Computed values

When C22H46N6S2 [P-1] is calculated with r2SCAN+rVV10, the nearest-neighbour bond length d(H–N) is 1.02 Å, the nearest-neighbour bond length d(C–H) is 1.09 Å, the nearest-neighbour bond length d(C–N) is 1.34 Å and the nearest-neighbour bond length d(C–S) is 1.70 Å.
When InNiPdSc [F-43m] is calculated with r²SCAN, the CIE L* is 74, the a* (CIELAB colour) is 0.00, the CIELAB yellow-blue coordinate b* is 7 and the C*ab is 7.
We ran GGA-PBEsol on SrZnO2 [R-3m] (+2% biaxial strain in the (10-10) plane, other dimensions held) and found that its reciprocal of the direction-averaged inverse hole effective mass is 1.389 mₑ, its total energy per atom referenced to zero strain is 7.844 meV/atom and its mean in-plane stress σ∥ (positive = tensile) is 3.448 GPa.
We ran r2SCAN+U on AsCu2O7P [Cm] and found that its volume per atom is 12 Å³/atom.
We ran r2SCAN+rVV10 on the 121Sb Mössbauer spectrum of BaCuSb [P-6m2] and found that its Sb isomer shift δ (vs. InSb) is 1.68 mm/s, its Sb quadrupole interaction eQV_zz is 3.47 mm/s, its EFG tensor eigenvalue Vzz for Sb is -7.92 ×10²¹ V/m² and its (Vxx − Vyy)/Vzz at the Sb site is 0.00.
When Ni2S2Tl [I4/mmm] is calculated with r²SCAN, the crystal density is 6.97 g/cc.
When Cu6Ga6Zr [Immm] is calculated with DFT-LDA, the DOS within ~0.4 eV of EF is 0.257 states/eV per atom.
We ran r²SCAN on CuF7SrZn [Imma] and found that its maximum local magnetic moment is 1.16 μ_B, its Js is 0.00 T and its E(lowest non-FM order) − E(FM) is -84 meV per magnetic atom.
When Al3Au4Y2Zn [P-4m2] is calculated with r²SCAN, the CIE L* is 78, the a* (CIELAB colour) is 8, the CIELAB yellow-blue coordinate b* is 14 and the C*ab is 16.
When Ag5Al6Y3 [Immm] is calculated with r²SCAN, the interband part of Im ε(ω) at a photon energy of 3 eV is 12 and the interband part of Im ε(ω) at a photon energy of 5 eV is 7.8.
When Au2Cd2Cu2Pd [Pm] (superlattice period 2 + 2) is calculated with r²SCAN, the average bond length from Cu to its 8 closest atoms is 2.664 Å and the average bond length from Cd to its 8 closest atoms is 2.853 Å.
We ran r2SCAN+U+rVV10 on CuAl2Br8 [C2/m] and found that its net magnetic moment μ is 0.0 μB per atom.